Simulation summary

compound & space group & case & theory & remark & result \\
\hline
Li2SiSe3 & Cc & - & DFT (PBEsol) & doubtful & hole effective mass m_h* harmonically averaged over directions 0.635 m₀ \\
monoclinic CsCr5S8 & C2/m & - & r2SCAN and HSE06 & - & static dielectric constant κ 11.7 \\
tetragonal Cr7Al & I4/mmm & - & DFT (r2SCAN) & doubtful: the cells may be in different spin or electronic states, so their differences needn't come from the stated change & average volume per atom 11.6 Å3/atom \\
Cu2In2TeS3 & C2 & Te vacancy & r2SCAN with HSE06 band edges & - & (2+/0) defect level above the top of the valence band 0.02 eV; (2+/0) defect level below the bottom of the conduction band 1.03 eV \\
Sc7Au2S2 & Imm2 & - & DFT (r2SCAN) & - & rigidity modulus 42.7 GPa; elastic modulus 110 GPa; Poisson ratio 0.29; mass density 5.76 g/cc; inverse volume compressibility 88.7 GPa; universal anisotropy index A^U 0.39 \\
cubic NaTl2AlF6 & Fm-3m & - & SevenNet-l3i5 (machine-learned potential) & - & heat of formation -2.80 eV atom⁻¹ \\
cubic ZrFe4Pd & F-43m & - & DFT (r2SCAN) & - & Zr magnetic moment -0.55 μ_B; Fe magnetic moment 2.67 μ_B; Pd magnetic moment 0.29 μ_B \\
orthorhombic Dy2ZnS4 & Pnma & V_Zn & r2SCAN with HSE06 band edges & 4f levels left out & (4+/3+) defect level above the top of the valence band 0.15 eV; (4+/3+) defect level below the bottom of the conduction band 3.17 eV; (3+/2+) defect level above the top of the valence band 0.19 eV; (3+/2+) defect level below the bottom of the conduction band 3.13 eV; (2+/-) defect level above the top of the valence band 0.70 eV; (2+/-) defect level below the bottom of the conduction band 2.62 eV \\
Sr4Ga2Bi5 & P2/m & - & r2SCAN+rVV10 & - & strontium 4d density of states at the Fermi energy per eV per strontium atom 0.22; gallium 4s density of states at the Fermi energy per eV per gallium atom 0.055; gallium 4p density of states at the Fermi energy per eV per gallium atom 0.26; bismuth 6s density of states at the Fermi energy per eV per bismuth atom 0.031; bismuth 6p density of states at the Fermi energy per eV per bismuth atom 0.44 \\
rhombohedral MgLa2SiS6 & R-3 & - & rSCAN & - & theoretical minimum vertical band gap 1.610 eV \\
(110) antiperovskite Y3SnC surface & - & outermost layer half a plane of Y, subsurface YSnC & DFT (r2SCAN) & - & work function 2.61 eV \\
hexagonal TmPdZn & P-62m & - & DFT (r2SCAN) & 4f levels left out & theoretical energy band gap 0.00 eV \\
tetragonal Ti2Pt2Zn & P4/mbm & - & DFT (r2SCAN) & - & average net Bader charge per Ti atom 1.56 e; average net Bader charge per Pt atom -1.59 e; average net Bader charge per Zn atom 0.07 e \\
orthorhombic ScZr2Ru & Immm & - & DFT (r2SCAN) & - & Re ε_r at 633 nm wavelength 3.9; imaginary permittivity ε″ at 633 nm 25 \\
monoclinic MgV2Ir3Sb3 & Cc & - & DFT (r2SCAN) & - & average net Bader charge per Mg atom 1.63 e; average net Bader charge per V atom 1.25 e; average net Bader charge per Ir atom -1.58 e; average net Bader charge per Sb atom 0.20 e \\
Tl6TeO12 & R-3 & at 600 K & DFT (r2SCAN) & - & a-axis lattice thermal conductivity of a single 100 nm grain 1.4 W/m·K; κ_L ∥ b (within one 100 nm grain) 1.4 W/m·K; lattice contribution to the thermal conductivity along c within one grain of size 100 nm 1.3 W/m·K \\